Task: estimate the DFT-r2SCAN result for Mo3WN2 (Pmm2, #25).
Answer: conventional cell volume 144.2 Å³ and number of formula units Z 2

Q: What does PET-OMat-S (machine-learned potential) give for Pb2BaTe3 (Immm, #71)?
A: The unit cell volume (12 atoms) is 462.2 Å³ and the volume per atom is 38.51 Å³.

Q: What does SevenNet-0 (machine-learned potential) give for FeCo2Pt6Ni3 (C2/m)?
A: The unit cell volume (Z = 2) is 324.2 Å³.

Q: What does MACE-MPA-0 (machine-learned potential) give for Sc4Sr2BaO9 (R-3m, #166)?
A: The cell volume (hexagonal axes) is 693.1 Å³ and the number of formula units Z is 3.

Q: What does DFT-PBEsol give for Zn4NaAs3 (P4/mmm, #123)?
A: The conventional cell volume (Z = 1) is 162.0 Å³ and the volume per atom is 20.25 Å³.

Q: What does r2SCAN+D3(BJ) give for Sn2Al2Si2O11 (P-1, #2)?
A: The unit cell volume is 237.5 Å³, the number of formula units Z is 1 and the volume per atom is 13.97 Å³.

Task: estimate the AM05 result for AlTlHgSeTe3 (P1, #1).
Answer: unit cell volume 227.8 Å³, number of formula units Z 1 and volume per atom 32.54 Å³

Task: estimate the LDA+U result for CuYF6 (R-3, #148).
Answer: cell volume (hexagonal axes, Z = 3) 297.1 Å³ and volume per atom 12.38 Å³